Simulation summary

Calculations on I41/amd HfSiO4(110) on C2/m MgV2O6(001) with r2SCAN+rVV10 yield a work of separation of 1.07 J/m2, a shortest distance across the interface of 1.77 Å and an interface dipole of 1.36 eV.
With r2SCAN+rVV10, we obtain for Al (110) [Fm-3m] on a RbIO3 (11-20) [R3m] substrate (remark: this method failed a lab check: work of separation) a work of separation of 2.37 J/m2.
Calculations on Fm-3m Rh(111) on P-3m1 SrZn2As2(0001) with r2SCAN+rVV10 (remark: this method failed a lab check: work of separation) yield a work of separation of 2.40 J/m2.
With r2SCAN+rVV10, we obtain for P-4m2 InGaSb2(100) [zincblende (110)] on Fm-3m MgO(100), fit 2 a work of separation of 0.273 J/m2, a shortest distance across the interface of 3.28 Å and an interface dipole of 0.457 eV.
Calculations on CuGaSe2 (101) [I-42d] on a Li2O (111) [Fm-3m] substrate with r2SCAN+rVV10 yield a work of separation of 0.384 J/m2, a shortest distance across the interface of 1.92 Å and an interface dipole of 2.07 eV.
With r2SCAN+rVV10, we obtain for P63/mmc Nb2AlC(0001) on Pm-3m KZnF3(100) (remark: this method failed a lab check: work of separation) a work of separation of 2.04 J/m2.
With r2SCAN+rVV10, we obtain for Cu3Au (111) on NiSi2 (110) (fluorite type) a work of separation of 2.71 J/m2, a work of adhesion (capped at twice the metal surface energy) of 2.71 J/m2, a contact angle (CA) of 48 degrees and an interfacial distance of 1.96 Å.
Calculations on GaP (111)B [F-43m] on an AlP (111)A [F-43m] substrate, fit 3 with r2SCAN+rVV10 yield a work of separation of 2.76 J/m2, a minimum film–substrate interatomic distance of 2.36 Å and an interface dipole of 0.51 eV.
With r2SCAN+rVV10, we obtain for NdPdBi (110) [F-43m] on a ZnS (110) [F-43m] substrate a work of separation of 0.788 J/m2, a shortest distance across the interface of 2.58 Å and an interface dipole of -1.01 eV.
Calculations on Pnma Ni2Si(001) on P42/mnm TiO2(100) with r2SCAN+rVV10 (remark: this method failed a lab check: work of separation) yield a work of separation of 1.27 J/m2.
With r2SCAN+rVV10, we obtain for Pm-3m ScAl3(110) on Cmc21 MoP2(111) a work of separation of 2.52 J/m2, a shortest distance across the interface of 2.34 Å and a CPD of -1.36 eV.
Calculations on CrSb (10-10) [P63/mmc] on a V2MoO8 (010) [Cmm2] substrate with r2SCAN+rVV10 (remark: this method failed a lab check: work of separation) yield a work of separation of 0.787 J/m2.